DFT results

* Ba5V3Cr2O15 (space group Cm): PBE+U (remark: another spin order may be lower) magnetic moment 7.0 μB per formula unit
* ZnPt$_{6}$Ru (space group P4/mmm): r2SCAN magnetic moment 3.81 μB per formula unit
* NpNa$_{2}$Br$_{6}$ (space group P4$_{2}$/mnm): r2SCAN+rVV10 magnetic moment 3.00 μB per formula unit
* Au$_{2}$PdTe$_{6}$ (space group P$\bar{3}$1m): optB86b-vdW magnetic moment 0.00 μB per formula unit
* Sc$_{5}$C$_{2}$ (space group C2/m): r2SCAN magnetic moment 0.00 μB per formula unit
* NiPdCoFe (space group Pmmm): BLYP (remark: another spin order may be lower) magnetic moment 5.51 μB per formula unit
* hexagonal VB$_{2}$: BEEF-vdW magnetic moment 0.00 μB per formula unit
* Au$_{2}$ThGe$_{2}$ (space group I4/mmm): PBE magnetic moment 0.00 μB per formula unit
* EuMg2Sb2 (space group P-3m1): revPBE magnetic moment 7.0 μB per formula unit
* Ir$_{3}$Mn (space group Cmcm): PBE magnetic moment 0.00 μB per formula unit
* CoMgO$_{2}$ (space group R3m): PBE (remark: not the ground state) magnetic moment 2.91 μB per formula unit
* Ni$_{5}$Fe$_{2}$Sr$_{2}$F$_{18}$ (space group P$\bar{1}$): r2SCAN (remark: another spin order may be lower) magnetic moment 5.99 μB per formula unit
* AlTi (space group Fd$\bar{3}$m): MS2 (remark: another spin order may be lower) magnetic moment 1.36 μB per formula unit
* TlRh2SbO6 (space group R-3): r2SCAN+rVV10 magnetic moment 0.00 μB per formula unit
* AcSb2O4I (space group Amm2): r2SCAN+rVV10 magnetic moment 0.00 μB per formula unit
* CrPbO$_{4}$ (space group I4$_{1}$/amd): r2SCAN magnetic moment 0.00 μB per formula unit
* TiAg (space group Imma): HSE06 (remark: another spin order may be lower) magnetic moment 1.81 μB per formula unit
* Sr2CoMnO5 (space group P4/mmm): WC magnetic moment 5.58 μB per formula unit
* VOF (space group Pmn2$_{1}$): r2SCAN+U magnetic moment 2.00 μB per formula unit
* Rh$_{2}$MnSe$_{4}$ (space group Fd$\bar{3}$m): r2SCAN magnetic moment 0.00 μB per formula unit
* Mg3TiWN5 (space group Cm): r2SCAN magnetic moment 0.00 μB per formula unit
* Re$_{4}$SeTe$_{7}$ (space group P3m1): rev-vdW-DF2 (remark: another spin order may be lower) magnetic moment 0.99 μB per formula unit
* Zn$_{3}$K$_{4}$Sb$_{3}$ (space group R3m): r2SCAN+rVV10 magnetic moment 0.00 μB per formula unit
* Mn$_{7}$Cu$_{4}$O$_{16}$ (space group C2/m): r2SCAN magnetic moment 21.00 μB per formula unit